Computed values

crystal  space group  method  remark  result
Zn3SeTe2  P-3m1  DFT (PBEsol)  -  conventional cell volume (Z = 1) 127.3 Å³
RbInGeBr6  P312  PET-OMat-S (machine-learned potential)  -  cell volume (9 atoms) 349.9 Å³; volume per atom 38.88 Å³
tetragonal H4NBr  -  PET-OMat-S+D3(BJ) (machine-learned potential)  -  cell volume V 130.2 Å³; number of atoms in the cell 12
PbTi2SnO6  Amm2  DFT (PBEsol)  -  cell volume (Z = 2) 260.1 Å³
AgMg2InTe4  Pmn2_1  r2SCAN meta-GGA  -  volume of the conventional unit cell (Z = 2) 544.2 Å³
Y2IrNiAl  Imm2  SevenNet-0 (machine-learned potential)  -  conventional cell volume (Z = 2) 196.6 Å³
SrCa2PbO  Pmma  r2SCAN meta-GGA  -  unit cell volume (Z = 2) 243.0 Å³; volume per atom 24.30 Å³
PbPdPt2O6  Cmmm  MACE-MPA-0 (machine-learned potential)  -  cell volume 257.6 Å³; number of formula units Z 2
ScMgZrIr  F-43m  r2SCAN meta-GGA  -  unit-cell volume (16 atoms) 300.8 Å³
Y2Mg4Ga2Si  Amm2  r2SCAN meta-GGA  -  unit-cell volume (Z = 2) 385.6 Å³
L12 Fe3Ga  -  WC  -  unit cell volume (4 atoms) 47.34 Å³
MgZnTe2  P-31m  DFT (PBEsol)  -  cell volume V 292.8 Å³; number of formula units Z 3
LiAuS2  C2/m  DFT (PBEsol)  -  volume of the conventional unit cell (8 atoms) 151.8 Å³
YNi4B  P6/mmm  DFT (PBEsol)  -  volume of the conventional unit cell 143.6 Å³; number of formula units Z 2
Mg3VN2Se2  Pc  r2SCAN+rVV10  -  unit cell volume (Z = 10) 1290 Å³
TaAl3  P4/mmm  EAM (force field)  doubtful: it relaxed to a cell whose proportions differ from the given one's by over 8%  cell volume V (Z = 1) 68.72 Å³
BiTeI  P3m1  vdW-DF-cx  -  cell volume V (3 atoms) 111.8 Å³; volume per atom 37.27 Å³
CdSnAsSb  Cc  rVV10  -  cell volume 532.3 Å³; number of formula units Z 4
Sr2V2O7  C2/m  DFT (PBEsol)  -  unit cell volume 357.1 Å³; number of atoms in the cell 22
InIrO  P-1  r2SCAN meta-GGA  -  volume of the unit cell 1080 Å³; number of atoms in the cell 72
TiGaGe  Cmcm  r2SCAN meta-GGA  -  unit-cell volume 189.8 Å³; number of atoms in the cell 12
CrIrP  P-62m  DFT (PBE)  -  unit-cell volume 122.3 Å³; number of atoms in the cell 9
Zr4NiAg  P4/mcc  PET-OMat-S (machine-learned potential)  -  cell volume 240.1 Å³; number of formula units Z 2; volume per atom 20.01 Å³
MgS2  Ibam  r2SCAN+D3  -  volume of the unit cell (Z = 4) 217.7 Å³